{"compound": "hexagonal Zr-Pt-Ga compound ZrPtGa", "space_group": "P-62m", "method": "DFT-r2SCAN", "nearest-neighbour bond length d(Pt–Ga) [Å]": 2.60, "nearest-neighbour bond length d(Zr–Pt) [Å]": 2.83}
{"compound": "monoclinic RbNpF5 (rubidium neptunium fluoride)", "space_group": "C2/c", "method": "r²SCAN+U", "nearest-neighbour bond length d(Np–F) [Å]": 2.11, "nearest-neighbour bond length d(Rb–F) [Å]": 2.75}